{"formula": "In1 P1", "case": "Sn_{In}-O_{P}", "xc": "DFT-HSE06", "binding energy (positive if they attract) (O_P(+1) + Sn_In(+1) → O_P–Sn_In(+2)) [eV]": -0.45, "binding energy (positive if they attract) (O_P(0) + Sn_In(+1) + e⁻ → O_P–Sn_In(0)) [eV]": 1.05}
{"formula": "Ge", "case": "Sn_{Ge}-In_{Ge}", "xc": "DFT-r2SCAN", "binding energy (positive if they attract) (In_Ge(-1) + Sn_Ge(0) → In_Ge–Sn_Ge(-1)) [eV]": -0.17}
{"formula": "monoclinic HfO₂", "sg": "#14", "case": "V_{Hf}-S_{O}", "xc": "PBE0", "remark": "the host may rearrange around S_O–v_Hf(+4); S_O–v_Hf can rearrange into a lower defect; the host may rearrange around v_Hf(0)", "binding energy (positive if they attract) (S_O(+4) + v_Hf(0) → S_O–v_Hf(+4)) [eV]": 8.82}
{"formula": "rutile GeO₂", "sg": "#136", "case": "V_{Ge}-As_{Ge}", "xc": "DFT-r2SCAN", "remark": "As_Ge–v_Ge(+1) can rearrange into a lower defect; the host may rearrange around As_Ge–v_Ge(+1); As_Ge–v_Ge can rearrange into a lower defect; v_Ge(0) can rearrange into a lower defect; the host may rearrange around v_Ge(0); v_Ge can rearrange into a lower defect", "binding energy (positive if they attract) (As_Ge(+1) + v_Ge(0) → As_Ge–v_Ge(+1)) [eV]": 0.48}
{"formula": "β-Ga₂O₃", "sg": "#12", "case": "Sn_{Ga}-C_{O}", "xc": "DFT-HSE06", "remark": "C_O–Sn_Ga(+5) may not be converged; C_O(+5) may not be converged", "binding energy (positive if they attract) (Fermi level at the host's own trapped hole's level) [eV]": -1.27}
{"formula": "Ga1 In1 O4 Zn1", "sg": "#10", "case": "Zn_{Ga}-Sn_{In}, chemically ordered alloy", "xc": "PBE0", "binding energy (positive if they attract) (Sn_In(+1) + Zn_Ga(0) → Sn_In–Zn_Ga(+1)) [eV]": 0.07, "binding energy (positive if they attract) (Sn_In(+1) + Zn_Ga(-1) → Sn_In–Zn_Ga(0)) [eV]": 0.33}
{"formula": "baddeleyite (ZrO₂)", "case": "V_{O}-Mg_{Zr}", "xc": "DFT-r2SCAN", "remark": "the host may rearrange around Mg_Zr–v_O(+2)", "binding energy (positive if they attract) (Mg_Zr(0) + v_O(+2) → Mg_Zr–v_O(+2)) [eV]": 0.99}
{"formula": "diamond cubic Si", "sg": "Fd-3m", "case": "Bi on Si's site next to interstitial N", "xc": "DFT-HSE06", "binding energy (positive if they attract) (Fermi level at the valence band's top) [eV]": 0.16, "binding energy (positive if they attract) (Fermi level at mid-gap) [eV]": 0.72, "binding energy (positive if they attract) (Fermi level at the conduction band's bottom) [eV]": 0.97, "binding energy (positive if they attract) (between neutral defects) [eV]": 1.25}
{"formula": "Al1 N1", "case": "S_{N}-Ga_{Al}", "xc": "DFT-HSE06", "binding energy (positive if they attract) (Fermi level at the valence band's top) [eV]": 0.13, "binding energy (positive if they attract) (Fermi level at mid-gap) [eV]": 0.13, "binding energy (positive if they attract) (Fermi level at the conduction band's bottom) [eV]": 0.55, "binding energy (positive if they attract) (between neutral defects) [eV]": 0.24}
{"formula": "4H-SiC", "case": "Cl_{C}-C_{Si}", "xc": "DFT-HSE06", "remark": "C_Si–Cl_C can rearrange into a lower defect", "binding energy (positive if they attract) (Fermi level at the valence band's top) [eV]": 1.54, "binding energy (positive if they attract) (Fermi level at mid-gap) [eV]": 2.20, "binding energy (positive if they attract) (between neutral defects) [eV]": 2.53}
{"formula": "hafnon (HfSiO₄)", "case": "La_{Hf}-Al_{Si}", "xc": "DFT-HSE06", "remark": "Al_Si–La_Hf can rearrange into a lower defect", "binding energy (positive if they attract) (Al_Si(0) + La_Hf(-1) → Al_Si–La_Hf(-1)) [eV]": 0.08}
{"formula": "BN", "sg": "F-43m", "case": "S on N's site next to Si on B's site", "xc": "DFT-r2SCAN", "binding energy (positive if they attract) (S_N(+1) + Si_B(+1) → S_N–Si_B(+2)) [eV]": -2.11, "binding energy (positive if they attract) (S_N(+1) + Si_B(0) → S_N–Si_B(+1)) [eV]": -0.57, "binding energy (positive if they attract) (S_N(+1) + Si_B(-1) → S_N–Si_B(0)) [eV]": 0.39}
{"formula": "Ga1 P1", "case": "V_{Ga}-S_{P}", "xc": "DFT-HSE06", "remark": "v_Ga can rearrange into a lower defect", "binding energy (positive if they attract) (S_P(+1) + v_Ga(-1) → S_P–v_Ga(0)) [eV]": 1.21, "binding energy (positive if they attract) (S_P(+1) + v_Ga(-2) → S_P–v_Ga(-1)) [eV]": 1.43, "binding energy (positive if they attract) (S_P(+1) + v_Ga(-3) → S_P–v_Ga(-2)) [eV]": 1.73}
{"formula": "diamond (C)", "case": "S_{C}-Al_{C}", "xc": "DFT-HSE06", "binding energy (positive if they attract) (Fermi level at the valence band's top) [eV]": 1.60, "binding energy (positive if they attract) (Fermi level at mid-gap) [eV]": 2.38, "binding energy (positive if they attract) (Fermi level at the conduction band's bottom) [eV]": 0.27, "binding energy (positive if they attract) (between neutral defects) [eV]": 3.96}
{"formula": "bixbyite Y₂O₃", "case": "Hf_{Y}-Ge_{Y}", "xc": "DFT-HSE06", "remark": "some electrons of Ge_Y(-3) may be the host's own", "binding energy (positive if they attract) (Fermi level at the conduction band's bottom) [eV]": 0.46}
{"formula": "c-In₂O₃", "case": "V_{In}-Mo_{In}", "xc": "DFT-HSE06", "binding energy (positive if they attract) (Mo_In(+1) + v_In(-1) → Mo_In–v_In(0)) [eV]": 3.66}